First-principles data

## Ca3Fe2O12Si3 (Ia-3d)
HSE06+D3 results
remark: in its own antiferromagnetic order
magnetic moment: 0.00 μB per formula unit

## Co4FeSc5 (P4/mmm)
r2SCAN+rVV10 results
remark: another spin order may be lower
total magnetic moment: 2.96 μB/formula unit

## CCo2Ta4 (Fd-3m)
r2SCAN results
magnetic moment: 3.29 μB per formula unit

## Be4C5Hf3 (R-3m)
r2SCAN results
magnetic moment: 0.00 μB per formula unit

## Fe2Pt2V (C2/m)
r2SCAN-L results
remark: doubtful
total spin moment: 4.46 μB per formula unit

## Ga4Ni3Si3 (Im-3m)
r2SCAN results
total spin moment: 0.00 μB per formula unit

## ReFePt (P3m1)
WC results
remark: not the ground state
magnetic moment: 1.35 μB per formula unit

## Ag2CaMg (Fm-3m)
PBE results
magnetic moment: 0.00 μB/formula unit

## O6SSr2V (P-1)
PBE+U results
total spin moment: 0.00 μB/formula unit

## La6O10 (P-1)
r2SCAN results
net magnetic moment: 0.00 μB per formula unit

## BiFO6P2 (P42/mcm)
r2SCAN+rVV10 results
net moment per formula unit: 0.00 μB

## CuNaSe (P4/nmm)
r2SCAN results
total spin moment per formula unit: 0.00 μB